{"compound": "monoclinic Au2(Se2O5)(SeO3)2", "space_group": "#15", "method": "r²SCAN", "bulk over shear modulus": 2.42, "longitudinal sound speed [km/s]": 2.71, "transverse sound speed [km/s]": 1.40, "mean sound speed [km/s]": 1.57, "Debye temperature [K]": 188, "minimum lattice thermal conductivity [W/(m K)]": 0.50}
{"compound": "tetragonal NbIr2Zn", "space_group": "#139", "method": "r²SCAN", "remark": "metallic, and in good metals electrons carry most of the heat", "bulk over shear modulus": 2.58, "longitudinal sound speed [km/s]": 5.11, "transverse sound speed [km/s]": 2.59, "mean sound speed [km/s]": 2.90, "Debye temperature [K]": 351, "minimum lattice thermal conductivity [W/(m K)]": 0.95}
{"compound": "triclinic Fe2InSnO6", "space_group": "#1", "method": "r²SCAN+U", "bulk over shear modulus": 2.70, "longitudinal sound speed [km/s]": 6.56, "transverse sound speed [km/s]": 3.27, "mean sound speed [km/s]": 3.67, "Debye temperature [K]": 484, "minimum lattice thermal conductivity [W/(m K)]": 1.4}
{"compound": "rhombohedral HfSnO3", "space_group": "#148", "method": "r²SCAN+rVV10", "bulk over shear modulus": 1.62, "longitudinal sound speed [km/s]": 3.34, "transverse sound speed [km/s]": 1.95, "mean sound speed [km/s]": 2.16, "Debye temperature [K]": 250, "minimum lattice thermal conductivity [W/(m K)]": 0.61}
{"compound": "cubic SrCu3Cr4O12", "space_group": "#204", "method": "r²SCAN+U", "remark": "metallic, and in good metals electrons carry most of the heat", "bulk over shear modulus": 1.81, "longitudinal sound speed [km/s]": 8.12, "transverse sound speed [km/s]": 4.58, "mean sound speed [km/s]": 5.10, "Debye temperature [K]": 713, "minimum lattice thermal conductivity [W/(m K)]": 2.1}
{"compound": "orthorhombic Ba6AuZn5", "space_group": "#65", "method": "r²SCAN", "remark": "metallic, and in good metals electrons carry most of the heat", "bulk over shear modulus": 1.68, "longitudinal sound speed [km/s]": 2.83, "transverse sound speed [km/s]": 1.63, "mean sound speed [km/s]": 1.81, "Debye temperature [K]": 167, "minimum lattice thermal conductivity [W/(m K)]": 0.33}
{"compound": "Sc4Mg3In", "space_group": "R-3m", "method": "r²SCAN", "remark": "metallic, and in good metals electrons carry most of the heat", "bulk over shear modulus": 1.62, "longitudinal sound speed [km/s]": 5.61, "transverse sound speed [km/s]": 3.27, "mean sound speed [km/s]": 3.62, "Debye temperature [K]": 380, "minimum lattice thermal conductivity [W/(m K)]": 0.84}
{"compound": "hexagonal Mg3Ni2Ir3B", "space_group": "#189", "method": "r²SCAN", "remark": "metallic, and in good metals electrons carry most of the heat", "bulk over shear modulus": 2.22, "longitudinal sound speed [km/s]": 5.06, "transverse sound speed [km/s]": 2.69, "mean sound speed [km/s]": 3.00, "Debye temperature [K]": 380, "minimum lattice thermal conductivity [W/(m K)]": 1.0}
{"compound": "monoclinic K2U2O7", "space_group": "#14", "method": "r²SCAN", "bulk over shear modulus": 1.78, "longitudinal sound speed [km/s]": 4.35, "transverse sound speed [km/s]": 2.47, "mean sound speed [km/s]": 2.74, "Debye temperature [K]": 319, "minimum lattice thermal conductivity [W/(m K)]": 0.79}
{"compound": "YAuSe2", "space_group": "Ima2", "method": "r²SCAN", "bulk over shear modulus": 1.96, "longitudinal sound speed [km/s]": 3.36, "transverse sound speed [km/s]": 1.85, "mean sound speed [km/s]": 2.06, "Debye temperature [K]": 213, "minimum lattice thermal conductivity [W/(m K)]": 0.47}
{"compound": "rhombohedral Sc4Pt2CuZn", "space_group": "#166", "method": "r²SCAN", "remark": "metallic, and in good metals electrons carry most of the heat", "bulk over shear modulus": 2.60, "longitudinal sound speed [km/s]": 4.70, "transverse sound speed [km/s]": 2.37, "mean sound speed [km/s]": 2.66, "Debye temperature [K]": 304, "minimum lattice thermal conductivity [W/(m K)]": 0.78}
{"compound": "tetragonal FeSbO4", "space_group": "#119", "method": "r²SCAN+U", "bulk over shear modulus": 2.47, "longitudinal sound speed [km/s]": 6.88, "transverse sound speed [km/s]": 3.52, "mean sound speed [km/s]": 3.95, "Debye temperature [K]": 508, "minimum lattice thermal conductivity [W/(m K)]": 1.4}